Calculated properties

At the r2SCAN+rVV10 level, a film of ScTe (10-10) (P63/mmc) on CaMg2Bi2 (0001) (P-3m1) shows a minimum atom–atom distance between film and substrate of 2.74 Å and an interfacial dipole shift of 0.191 eV.
According to hybrid DFT (HSE06), cesium potassium tin oxide (CsKSnO3) (Cmcm) has a calculated minimum direct band gap of 3.87 eV, a calculated electronic band gap E_g with SOC included of 3.81 eV and a calculated min. direct gap (incl. SOC) of 3.87 eV.
According to HSE06 + spin-orbit coupling, electrons as charge carriers in potassium lead bromide (KPb2Br5) (I4/mcm) has a largest ratio of power factor to scattering time at 300 K of 6.5 ×10¹⁰ W/(m K² s), a largest ratio of power factor to scattering time at 600 K of 13 ×10¹⁰ W/(m K² s) and a largest ratio of power factor to scattering time at 900 K of 19 ×10¹⁰ W/(m K² s).
According to DFT (r2SCAN), CaMg6Ag4 (P-6m2) has a shear modulus μ of 16.3 GPa, a Young modulus of 44.1 GPa, a Poisson's coefficient ν of 0.36, a crystal density of 4.33 g cm⁻³, an inverse volume compressibility of 51.6 GPa and a universal anisotropy of 0.57.
At the PET-OMat-S (machine-learned potential) level, a Pd-for-Pt substitution (Pd_Pt) in PtNi3CuAl3 intermetallic (P4mm) (substitution level 1/4) shows a ΔE_sub of 0.13 eV.
At the r2SCAN+rVV10 level, αII-O5PV (calculated at 600 K) shows a median mean free path of heat carriers of 13 nm, a median group velocity of heat-carrying phonons of 3.4 km s⁻¹ and a median lifetime of heat-carrying phonons of 4.1 ps.
According to MACE-MPA-0 (machine-learned potential), the (100) surface of TbNi2B2C (I4/mmm) (3.5 Å film) has a surface energy of 2.00 J m-2.
At the r2SCAN + spin-orbit coupling level, holes in orthorhombic CaCl2 (Pnnm) shows a largest ratio of power factor to scattering time at 300 K of 19 ×10¹⁰ W/(m K² s), a largest ratio of power factor to scattering time at 600 K of 33 ×10¹⁰ W/(m K² s) and a largest ratio of power factor to scattering time at 900 K of 35 ×10¹⁰ W/(m K² s).
At the r2SCAN+rVV10 with HSE06 band edges level, R-3m Ba3As2O8(0001) on Fd-3m ZnGa2O4(111) shows a barrier height for holes going from Ba3As2O8 to ZnGa2O4 of -1.40 eV and a barrier height for electrons going from ZnGa2O4 to Ba3As2O8 of 0.452 eV.
According to AMSET without the carriers' screening of phonons (r2SCAN's bands fitted to HSE06's, with spin-orbit coupling), STeZn2 (I-42d) (temperature: 600, bands: hse06, carriers: electrons, doping: 19) has a thermoelectric power from AMSET for 10¹⁹ electrons/cm³ at 600 K of -166 μV/K, a maximum n-type power factor at 600 K (AMSET) of 4.7 μW/(cm K²), an n-type PF_max at 600 K (AMSET, best axis) of 4.7 μW/(cm K²), an AMSET n-type PF_best/PF_worst at 600 K and the optimal doping for the best axis of 1.0 and a zT_max (n-type, 600 K, assumed κ_lat) of 0.23.
According to DFT (PBEsol), Ni2PtB3 (C2/m) has a B_0 of 214 GPa.
According to DFT (r2SCAN), strontium zinc manganese selenide (SrZnMnSe3) (Cmcm) has a net magnetization of 0.00 Bohr magnetons per atom.
According to HSE06+D3, orthorhombic S2Si (Ibam) ((010)-plane biaxial strain: -3%) has a strong-absorption onset (α = 10 μm⁻¹) of 5.228 eV, a reflectance at 589 nm of 11.88 %, a refractive index at 589 nm of 2.052, an optical extinction coefficient at a wavelength of 589 nm of 0.000, a refractive index at 193 nm of 2.842 and an optical extinction coefficient at a wavelength of 193 nm of 0.346.
According to hybrid DFT (HSE06), H in an interstitial position (H_i) in lead titanium oxide (Pb5Ti5O14) (P1) (remark: further charges may be stable) has a (0/+) defect level above the top of the valence band of 1.11 eV and a (0/+) defect level below the bottom of the conduction band of 0.27 eV.
At the r2SCAN with HSE06 band edges level, a Mg-for-Al substitution (Mg_Al) in orthorhombic Al2Mo3O12 shows a zero-phonon line energy E_ZPL for capture of an electron by the defect with charge 0 of 4.20 eV, an E_rel (e⁻ capture at q = 0) of 0.79 eV, an average phonon energy for electron capture in charge state 0 of 81 meV, a Huang–Rhys factor S (lower bound, electron capture, q = 0) of 9.8, a classical barrier for nonradiative electron capture in the 0 charge state of 3.64 eV and a photoluminescence peak energy for radiative recombination of a conduction-band electron with the defect in charge state 0 of 3.40 eV.
According to hybrid DFT (HSE06), cesium silver copper chloride (CsAgCu2Cl4) (I222) has a calculated minimum direct band gap of 4.19 eV and a calculated electronic band gap E_g with SOC included of 3.53 eV.